ZrMo<sub>2</sub>O<sub>8</sub> (zirconium molybdate) in No. 12 by r2SCAN+D3(BJ) => volume of the unit cell (Z = 2) 319.2 Å³
Tl<sub>2</sub>CuVCl<sub>6</sub> in No. 164 by r2SCAN+U+rVV10 => cell volume 235.9 Å³, number of formula units Z 1